Computed values

Compound	Symmetry	Method	Result
TlHgCl₃	Pnma, No. 62	r2SCAN+rVV10	volume of the conventional unit cell (20 atoms) 536.2 Å³
LaVN2	I-42d	r2SCAN	volume of the conventional unit cell 226.9 Å³; number of formula units Z 4
Ca2Mg3Zn4	Cmce	r2SCAN	volume of the conventional unit cell 778.3 Å³; number of atoms in the cell 36; volume per atom 21.62 Å³
Ti4SnGeAs2Te4	I-42m	HSE06+D3(BJ)	volume of the conventional unit cell 453.4 Å³; number of formula units Z 2
CsCdAs	P4/nmm	r2SCAN+rVV10	volume of the conventional unit cell 185.1 Å³; number of atoms in the cell 6; volume per atom 30.85 Å³
Bi₂Sb₂Se₃Te₃	Cm, No. 8	PBE+D3(BJ)	volume of the conventional unit cell 595.3 Å³; number of formula units Z 2; volume per atom 29.77 Å³
TiFe₂Pb	Fm3̄m, No. 225	HSE06	volume of the conventional unit cell (16 atoms) 222.5 Å³
KPuBr₅	C2/c, No. 15	r2SCAN+rVV10	volume of the conventional unit cell (28 atoms) 969.6 Å³
hexachlorobenzene (C₆Cl₆)	-	rVV10	volume of the conventional unit cell (24 atoms) 436.9 Å³; volume per atom 18.20 Å³
Sc2Mg2Zr	I4/mmm	r2SCAN	volume of the conventional unit cell 235.0 Å³; number of atoms in the cell 10
C18H10Br2N2O4	P21/c	r2SCAN+rVV10	volume of the conventional unit cell (72 atoms) 805.7 Å³; volume per atom 11.19 Å³
SrCu8As4	I4/m	r2SCAN	volume of the conventional unit cell 416.5 Å³; number of formula units Z 2
NaAgCd2In2S6	Pm	vdW-DF-C09	volume of the conventional unit cell (12 atoms) 305.6 Å³
Cs₂CuBiF₆	P4/mmm, No. 123	PET-MAD-S 1.6 (machine-learned potential)	volume of the conventional unit cell 193.0 Å³; number of formula units Z 1
HgPbTe₂	P4̄m2, No. 115	r2SCAN+rVV10	volume of the conventional unit cell 163.6 Å³; number of formula units Z 1
W₂Ir₃Ru₃	P3̄m1, No. 164	HSE12s+SOC	volume of the conventional unit cell 222.5 Å³; number of atoms in the cell 16; volume per atom 13.90 Å³
Ca3Pt7Si4	C2/m	r2SCAN	volume of the conventional unit cell (28 atoms) 474.9 Å³
ordered Ta₀.₅Nb₀.₅C	P6̄m2, No. 187	PET-OMAD-S (machine-learned potential)	volume of the conventional unit cell (4 atoms) 45.30 Å³
RbGaTe₂	Ama2, No. 40	PET-MAD-S 1.6 (machine-learned potential)	volume of the conventional unit cell 701.3 Å³; number of atoms in the cell 16
AgZnInTe₃	Cm, No. 8	r2SCAN	volume of the conventional unit cell (12 atoms) 385.8 Å³
Mg₃Zr₂NbN₆	C2/m, No. 12	r2SCAN	volume of the conventional unit cell 266.2 Å³; number of atoms in the cell 24
TaNbVW9	Imm2	SOGGA11	volume of the conventional unit cell 389.8 Å³; number of formula units Z 2; volume per atom 16.24 Å³
La₃Pt₂	P4/mbm, No. 127	PBE	volume of the conventional unit cell 273.3 Å³; number of atoms in the cell 10; volume per atom 27.33 Å³
MgGa₃	Pm3̄m, No. 221	MACE-MPA-0 (machine-learned potential)	volume of the conventional unit cell (Z = 1) 74.77 Å³